C on As's site in MgSnAsP (space group I212121) was studied in DD-RSH-CAM (remark: further charges may be stable), where its (1+/1-) transition level above the valence band equals 0.23 eV and its (1+/1-) transition level below the conduction band equals 1.62 eV. The S vacancy (VS) in β-GeS2 (4e (0.33, 0.03, 0.8), under optimal growth conditions for forming this defect) was studied in r2SCAN+rVV10 with HSE06 band edges, where its ΔHf (EF = E_VBM + Eg/2) equals 0.91 eV. Al3As2GaP2 (space group #38) (2 GPa) was studied in DFT-PBEsol, where its cell volume per atom equals 21 A^3/atom. KSrAsO4·8H2O (space group #109) was studied in DFT-r2SCAN, where its phonon contribution to the Helmholtz free energy (T = 50 K) equals 194 meV/atom, its phonon contribution to the Helmholtz free energy (T = 100 K) equals 193 meV/atom, its phonon contribution to the Helmholtz free energy (T = 200 K) equals 186 meV/atom, its phonon contribution to the Helmholtz free energy (T = 298 K) equals 174 meV/atom, its phonon contribution to the Helmholtz free energy (T = 600 K) equals 112 meV/atom and its phonon contribution to the Helmholtz free energy (T = 1000 K) equals -12 meV/atom. Within r2SCAN+rVV10, Cs3Np2Se6U (space group #12) is found to have an energy above the convex hull of 0.0 meV/atom, an energy of cohesion of 4.61 eV/atom, a calculated density of 6.44 g/cc and a ΔEf with SOC of -1.702 eV/atom. AuNi4Tb (space group #216) was studied in DFT-r2SCAN, where its Im ε_inter at ħω = 0.5 eV equals 61, its Im ε_inter at ħω = 0.75 eV equals 46, its Im ε_inter at ħω = 1 eV equals 49, its Im ε_inter at ħω = 1.25 eV equals 41, its Im ε_inter at ħω = 1.5 eV equals 39 and its Im ε_inter at ħω = 2 eV equals 25. Within r2SCAN+rVV10, cubic Cl3CsSn is found to have a ⟨V_Bader⟩(Cs) of 42.0 Å3, a ⟨V_Bader⟩(Sn) of 20.7 Å3 and a ⟨V_Bader⟩(Cl) of 34.9 Å3. Within r2SCAN+rVV10, P42/mnm SnO2(100) on P-3m1 Mg3Sb2(10-11) is found to have a W_sep of 1.30 J m-2, a shortest interatomic distance across the interface of 1.91 Å and an interface dipole potential step ΔV of 1.65 eV. Ir2SnV(1 1 2) (space group #139) was studied in DFT-r2SCAN (remark: on (112), O next to V, H to Ir), where its r2SCAN dissociative adsorption energy of H2O (adjacent fragments) equals -0.95 eV. Ba2CrO6Ta (space group #194) was studied in DFT-r2SCAN, where its asymptotic Curie temperature equals -321 K. Within DFT (LDA), O3PbSi (space group #59) (remark: doubtful: it includes the strain energy of another functional's geometry) is found to have an E_form of -2.1 eV/atom. In experiments on O3PbSi (phase not stated), the formation enthalpy is -1145.7 kJ/mol (298 K). Within r2SCAN+rVV10, C5H12Cl2N4OZn (space group #2) is found to have a 2p orbital population per N atom (occupied states) of 3.7, a N 2p-band center vs. VBM (occupied states) of -4.62 eV, a 1s orbital population per H atom (occupied states) of 0.6, a H 1s-band center vs. VBM (occupied states) of -5.48 eV, a 3p orbital population per Cl atom (occupied states) of 5.7 and a Cl 3p-band center vs. VBM (occupied states) of -1.60 eV.